Computed values

At the DFT (PBE) level, rhombohedral Sn2PbSi (R3m, rhombohedral) shows a cell volume V (hexagonal axes) of 411.8 Å³ and a number of atoms in the cell of 12.
According to r2SCAN+rVV10, tetragonal Si4TeBr6 (I-4, tetragonal) has a cell volume V (44 atoms) of 1667 Å³.
According to PET-MAD-S 1.6 (machine-learned potential), orthorhombic CrWMo2O12 (Imm2, orthorhombic) (remark: doubtful: it relaxed to a cell whose proportions differ from the given one's by over 8%) has a cell volume V of 450.5 Å³ and a number of atoms in the cell of 32.
At the PET-OMat-S (machine-learned potential) level, monoclinic Sn2CdHgTe4 (Cm, monoclinic) shows a cell volume V (16 atoms) of 549.6 Å³.
At the PBE+D3(BJ) level, wurtzite magnesium telluride (P6_3mc, hexagonal) shows a cell volume V (4 atoms) of 131.6 Å³ and a volume per atom of 32.91 Å³.
According to r2SCAN+rVV10, triclinic C13H8N3O7Re (P-1, triclinic) has a cell volume V (Z = 2) of 719.4 Å³.
According to DFT (r2SCAN), orthorhombic LuNiSi2P (Cmmm, orthorhombic) has a cell volume V (Z = 4) of 306.6 Å³.
At the DFT (PBEsol) level, orthorhombic HfTiO4 (hafnium titanate) (Pmc2_1, orthorhombic) shows a cell volume V of 219.6 Å³ and a number of atoms in the cell of 12.
At the BEEF-vdW level, monoclinic K2CaZrS4 (P2/m, monoclinic) shows a cell volume V (Z = 1) of 204.2 Å³.
According to DFT (PBEsol), tetragonal UFe4Al8 (I4/mmm, tetragonal) has a cell volume V (Z = 2) of 364.6 Å³.
According to DFT (PBE), orthorhombic Tm3Fe2Zn2 (Pnma, orthorhombic) has a cell volume V of 548.8 Å³ and a number of atoms in the cell of 28.
According to DFT (PBE), tetragonal LaCuOS (lanthanum copper oxysulfide) (P4/nmm, tetragonal) has a cell volume V (Z = 2) of 136.7 Å³.
At the r2SCAN+rVV10 level, triclinic Cs5Ta4ReOF28 (P1, triclinic) shows a cell volume V of 687.6 Å³, a number of formula units Z of 1 and a volume per atom of 17.63 Å³.
According to PET-OMAD-S (machine-learned potential), NaCl-type lithium hydride has a cell volume V (8 atoms) of 62.41 Å³ and a volume per atom of 7.802 Å³.
According to r2SCAN+rVV10, Au2Al3 (P-3m1) has a cell volume V (5 atoms) of 87.45 Å³.
At the DFT (r2SCAN) level, monoclinic InGa2N3 (Cc, monoclinic) shows a cell volume V of 304.6 Å³ and a number of formula units Z of 4.